Computed values

At the r²SCAN level, niobium dinitride (I4/mcm) shows a magnetic moment of 0.00 μB per formula unit. At the r²SCAN+U level, the strontium lead vanadium oxide SrPbV2O6 (I4mm) shows a magnetic moment of 0.00 μB per formula unit.